r2SCAN+rVV10 predicts that Ge4As2S [R-3m, #166] has a cell volume V (hexagonal axes, 21 atoms) of 413.7 Å³.
LAK predicts that α-tin has a cell volume V (8 atoms) of 304.4 Å³ and a volume per atom of 38.04 Å³.